r2SCAN+rVV10 predicts that EuCl3·6H2O in P2/c has a mean phonon frequency (Eu) of 121 cm-1, a mean phonon frequency (O) of 395 cm-1, a mean phonon frequency (H) of 1631 cm-1 and a mean phonon frequency (Cl) of 137 cm-1. r2SCAN+U gives Cs2V4O9 in P42/m a mean phonon frequency (Cs) of 57 cm-1, a mean phonon frequency (V) of 362 cm-1 and a mean phonon frequency (O) of 433 cm-1. r2SCAN meta-GGA gives trigonal Hf₂N₂Se in P-3m1 a mean phonon frequency (Hf) of 151 cm-1, a mean phonon frequency (N) of 551 cm-1 and a mean phonon frequency (Se) of 148 cm-1. r2SCAN meta-GGA gives orthorhombic Mn₂TiS₄ in Imma a mean phonon frequency of 203 cm-1, a Debye temperature of the mean phonon frequency of 389 K, a widest phonon gap of 18 cm-1, a zero point energy of 37.7 meV/atom and an isochoric specific heat at 298 K of 0.557 J/(g K). r2SCAN meta-GGA gives orthorhombic SrPdIn in Pnma a mean phonon frequency (Sr) of 106 cm-1, a mean phonon frequency (Pd) of 90 cm-1 and a mean phonon frequency (In) of 100 cm-1. r2SCAN meta-GGA predicts that monoclinic Cr₂VSe₄ in C2/m has a mean phonon frequency (Cr) of 216 cm-1, a mean phonon frequency (V) of 191 cm-1 and a mean phonon frequency (Se) of 161 cm-1. r2SCAN+U gives hexagonal Ca₂Mo₃O₈ in P6₃mc a mean phonon frequency (Ca) of 229 cm-1, a mean phonon frequency (Mo) of 228 cm-1 and a mean phonon frequency (O) of 436 cm-1. r2SCAN meta-GGA predicts that hexagonal K₃HoSi₂O₇ in P6₃/mcm has a mean phonon frequency (K) of 130 cm-1, a mean phonon frequency (Ho) of 147 cm-1, a mean phonon frequency (Si) of 596 cm-1 and a mean phonon frequency (O) of 455 cm-1. r2SCAN+rVV10 gives orthorhombic K₂PtSe₂ in Immm a mean phonon frequency (K) of 117 cm-1, a mean phonon frequency (Pt) of 115 cm-1 and a mean phonon frequency (Se) of 150 cm-1. r2SCAN meta-GGA gives tetragonal Ca₄GeS₅ in I4 a mean phonon frequency (Ca) of 184 cm-1, a mean phonon frequency (Ge) of 100 cm-1 and a mean phonon frequency (S) of 207 cm-1. r2SCAN+rVV10 predicts that trigonal YInSe₃ in P3m1 has a mean phonon frequency (Y) of 145 cm-1, a mean phonon frequency (In) of 123 cm-1 and a mean phonon frequency (Se) of 139 cm-1. r2SCAN+rVV10 predicts that orthorhombic Ba₂MgS₃ in Pnma has a mean phonon frequency (Ba) of 91 cm-1, a mean phonon frequency (Mg) of 265 cm-1 and a mean phonon frequency (S) of 203 cm-1. r2SCAN+U predicts that monoclinic ZnNiF₅ in C2/c has a mean phonon frequency (Zn) of 182 cm-1, a mean phonon frequency (Ni) of 325 cm-1 and a mean phonon frequency (F) of 300 cm-1. r2SCAN+U predicts that monoclinic HfVO₄ in P2/c has a mean phonon frequency (Hf) of 152 cm-1, a mean phonon frequency (V) of 329 cm-1 and a mean phonon frequency (O) of 473 cm-1. r2SCAN meta-GGA gives InGa2N3 in Cmc21 a mean phonon frequency (In) of 164 cm-1, a mean phonon frequency (Ga) of 238 cm-1 and a mean phonon frequency (N) of 566 cm-1. r2SCAN meta-GGA predicts that monoclinic KGdP₄O₁₂ in C2/c has a mean phonon frequency (K) of 100 cm-1, a mean phonon frequency (Gd) of 134 cm-1, a mean phonon frequency (P) of 641 cm-1 and a mean phonon frequency (O) of 526 cm-1.